Simulation summary

| Formula | Space group | Functional | Bulk modulus B [GPa] |
|---|---|---|---|
| Cs₄ZnSe₃ | P1̄ | r²SCAN+rVV10 | 14 |
| CaIn | I4/mmm | r²SCAN+rVV10 | 40 |